Ti4Pt4In2BiSb [I-4] / r²SCAN+SOC / cell volume (Z = 2) 482.1 Å³
Zr2Zn [I4/mmm] / optB88-vdW / cell volume 123.2 Å³ / number of atoms in the cell 6
zinc-blende ZnSe [F-43m] / Stillinger-Weber (force field) / cell volume (Z = 4) 182.2 Å³
MgSn3 [P6_3/mmc] / PBE+D3(BJ) / cell volume 199.0 Å³ / number of atoms in the cell 8
α-CsSnI3 / DFT-r2SCAN / cell volume (5 atoms) 243.4 Å³ / volume per atom 48.67 Å³
Ba4SnGeP4 [P2_1] / PET-MAD-S 1.6 (machine-learned potential) / cell volume (20 atoms) 619.1 Å³
Lu3Zn11 [Immm] / DFT-r2SCAN / cell volume (28 atoms) 468.4 Å³
NaCa4AlSn3Te4O24 [P312] / r²SCAN+rVV10 / cell volume 477.7 Å³ / number of atoms in the cell 37
Nb2Ru5SiB2 [P4/mbm] / DFT-r2SCAN / cell volume (20 atoms) 249.8 Å³
SrMg9Al3 [C2/m] / DFT-r2SCAN / cell volume (26 atoms) 584.5 Å³
In6Ti2O13 [R-3] / DFT-r2SCAN / cell volume (hexagonal axes) 871.3 Å³ / number of formula units Z 3
CdAl2GeO6 [P-3m1] / r²SCAN+D3(BJ) / cell volume (Z = 1) 110.5 Å³
L12 NbCo3 [Pm-3m] / MACE-MPA-0 (machine-learned potential) / cell volume (4 atoms) 48.65 Å³
Ra3SrV2W2O12 [R-3] / DFT-HSE06 / cell volume (hexagonal axes) 1682 Å³ / number of atoms in the cell 120
Ti3Ga4 [Immm] / DFT-PBEsol / cell volume 216.4 Å³ / number of atoms in the cell 14
Ca3Zr2TaN6 [C2/m] / DFT-r2SCAN / cell volume (Z = 2) 307.2 Å³
InGaS3 [Cmc2_1] / HSE06+D3(BJ) / cell volume (20 atoms) 429.4 Å³ / volume per atom 21.47 Å³
CoCl2 [P-3m1] / r²SCAN+rVV10 / cell volume 232.1 Å³ / number of formula units Z 4
Ti24Ta2O53 [C2] / r²SCAN+U / cell volume 1808 Å³ / number of formula units Z 2
Sr2HfTiO6 [P4/mmm] / DFT-PBEsol / cell volume 128.4 Å³ / number of formula units Z 1
Mg3ZnS3Te [Pmm2] / DFT-HSE06 / cell volume (8 atoms) 193.8 Å³
Lu2ScInGaN5 [Imm2] / DFT-r2SCAN / cell volume (20 atoms) 241.5 Å³ / volume per atom 12.07 Å³
Ba3Ga3Si2SbO14 [P321] / DFT-r2SCAN / cell volume 326.0 Å³ / number of atoms in the cell 23 / volume per atom 14.18 Å³
Mg2Pb [Fm-3m] / DFT-PBE / cell volume (12 atoms) 332.2 Å³
SiBr4 [P21/c] / PET-MAD-S 1.6+D3(BJ) (machine-learned potential) / cell volume (Z = 4) 664.4 Å³
AuMo3S6 [P-6m2] / r²SCAN+rVV10 / cell volume 177.3 Å³ / number of formula units Z 1 / volume per atom 17.73 Å³
Cd3Te2F2 [P42/nmc] / r²SCAN+rVV10 / cell volume 348.0 Å³ / number of formula units Z 2 / volume per atom 24.86 Å³
Li2HgSiSe4 [Pmn2_1] / DFT-r2SCAN / cell volume 386.7 Å³ / number of formula units Z 2
TiRuFe2O6 [R3] / DFT-PBE / cell volume (hexagonal axes) 313.7 Å³ / number of formula units Z 3 / volume per atom 10.46 Å³
Cu2Ni3Sn2 [C2/m] / DFT-PBE / cell volume 227.5 Å³ / number of formula units Z 2 / volume per atom 16.25 Å³
paraelectric BaAl2O4 / r²SCAN+rVV10 / cell volume 206.4 Å³ / number of formula units Z 2
CsAgCl2 [P4/mmm] / DFT-r2SCAN / cell volume (4 atoms) 158.0 Å³